FeCu4S4 (space group I-42m), under 1.5 GPa by DFT-PBEsol → frequency of the lowest Γ-point optical mode (negative values denote imaginary frequencies) 81.72 cm-1
H-form P4O10 by r²SCAN+rVV10 shifted to the HSE06 gap → threshold energy for direct absorption of 1 per micrometer 8.08 eV, calculated onset–gap separation (E_onset − E_gap) 0.37 eV, threshold energy for direct absorption of 10 per micrometer 8.80 eV, α_dir(589 nm) 0.00 per μm, photovoltaic efficiency limit of a 0.5 μm film from direct optical transitions 0.0 %
BaIn4Ga (space group Cmcm) by DFT-r2SCAN → compression modulus 38 GPa
Mn3Ga9Si (space group P63/mmc), no spin by DFT-r2SCAN → ΔEf 0.05 eV/atom
La2Au (space group Cmc21) by DFT-r2SCAN → minimum lanthanum–gold bond distance d_min 3.09 Å
Ca5MgTe6 (space group C2/m) by r²SCAN+rVV10 → Ca root mean square displacement (1D RMSD) at 298 K 0.110 Å, Mg root mean square displacement (1D RMSD) at 298 K 0.140 Å, Te root mean square displacement (1D RMSD) at 298 K 0.102 Å
Y3Ni4Si4 (space group Immm) by DFT-r2SCAN → lightness (L*) 75, a* value 0.00, CIE b* 15, CIELAB chroma C* 15
Ga7AlAs8 (space group F-43m), point defect As_i by r²SCAN with HSE06 band edges → trap level Et − Ev (+/0) 0.71 eV, trap depth Ec − Et (+/0) 0.75 eV, trap level Et − Ev (0/−) 0.91 eV, trap depth Ec − Et (0/−) 0.55 eV